At the DFT-PBE level, tetragonal BaLiTe2 (P4/nmm) shows a cell volume (8 atoms) of 257.4 Å³.

At the hybrid DFT (HSE06) level, α-PbO2-type SnO2 (Pbcn) shows a conventional cell volume (12 atoms) of 141.6 Å³ and a volume per atom of 11.80 Å³.

At the DFT (r2SCAN) level, tetragonal AgHf2ScN (P4/mmm) shows a cell volume of 85.20 Å³ and a number of formula units Z of 1.

According to GFN1-xTB (tight binding), rhombohedral In5As2P3 (R3m) has a volume of the unit cell (hexagonal axes) of 813.9 Å³ and a number of atoms in the cell of 30.